DFT results

Calculations on Al3MoO6 [Pna21] with r²SCAN+U yield a total spin moment of 0.00 μB per formula unit. With r2SCAN, we obtain for CoInO3 [Cmcm] (remark: the magnetic order is undecided) a total spin moment of 0.00 μB per formula unit. Calculations on OsMnTa2 [P4/mmm] with MS-PBEl yield a total spin moment of 0.00 μB per formula unit. With r2SCAN, we obtain for LaBa2O3 [Immm] a total spin moment of 0.00 μB per formula unit. With LDA, we obtain for TiSc3O [Pm-3m] (remark: not the ground state) a total spin moment of 0.00 μB per formula unit. Calculations on ZnBe2Hf2 [Cmmm] with r2SCAN yield a total spin moment of 0.00 μB per formula unit. Calculations on Bi15AlZr16O56 [R-3m] with r2SCAN yield a total spin moment of 0.00 μB per formula unit. Calculations on In3Rb2 [I4/mmm] with r²SCAN+rVV10 yield a total spin moment of 0.00 μB per formula unit. With HSE06, we obtain for MnZnF6 [R-3] (remark: the magnetic order is undecided) a total spin moment of 3.00 μB per formula unit. Calculations on Ga2CuLi4AsS8 [P-42m] with r²SCAN+rVV10 yield a total spin moment of 0.00 μB per formula unit. Calculations on MnFe2Co [P-6m2] with r2SCAN (remark: another spin order may be lower) yield a total spin moment of 11.15 μB per formula unit. Calculations on V3Ir2AlO12 [Imm2] with r²SCAN+U yield a total spin moment of 0.00 μB per formula unit. Calculations on NpAs2 [P4/nmm] with r2SCAN yield a total spin moment of 0.00 μB per formula unit. With r2SCAN, we obtain for WAl7Ag8O16 [P-3m1] (remark: the magnetic order is undecided) a total spin moment of 2.62 μB per formula unit. With HSE06, we obtain for RuTaO4 [Cmmm] a total spin moment of 1.00 μB per formula unit. Calculations on Zr2Co2Ag [Immm] with optB88-vdW+SOC (remark: another spin order may be lower) yield a total spin moment of 0.53 μB per formula unit. With B3LYP, we obtain for ScGa3Al8P12 [P1] a total spin moment of 0.00 μB per formula unit. With r2SCAN, we obtain for InPu2 [P63/mmc] a total spin moment of 0.00 μB per formula unit. With r2SCAN, we obtain for Ru2W3O12 [Cmm2] a total spin moment of 0.00 μB per formula unit. With r²SCAN+rVV10, we obtain for MnKTe2 [I-4m2] a total spin moment of 4.0 μB per formula unit. With r2SCAN, we obtain for quaternary Heusler CoFeMnSi a total spin moment of 4.0 μB per formula unit. With vdW-DF3-opt2, we obtain for NbTlTe2 [R3m] a total spin moment of 0.00 μB per formula unit. With r2SCAN, we obtain for 4H-strontium manganite [P63/mmc] (remark: not the ground state) a total spin moment of 3.00 μB per formula unit. Calculations on GeS2 [Cc] with r²SCAN+rVV10 yield a total spin moment of 0.00 μB per formula unit.